Simulation summary

- V(BF4)2 (space group C2/c): r2SCAN+U V 3d electron count per atom (filled states) 3.4, occupied V 3d band center relative to the valence band maximum -0.50 eV, B 2p electron count per atom (filled states) 0.8, occupied B 2p band center relative to the valence band maximum -8.63 eV, F 2p electron count per atom (filled states) 5.5, occupied F 2p band center relative to the valence band maximum -6.39 eV
- ε-HfH2 (space group I4/mmm): PBEsol+SOC plasma frequency along the a axis 3.5 eV, plasma frequency ωp along c 3.6 eV